Simulation summary

Crystal & Symmetry & Method & Result \\
\hline
MgSrNF & R3m & PET-MAD-S 1.6 (machine-learned potential) & cell volume V (hexagonal axes) 222.4 Å³; number of atoms in the cell 12 \\
monoclinic Hf5ZrZn2P2 & Cm & PBEsol & cell volume V 372.9 Å³; number of formula units Z 2 \\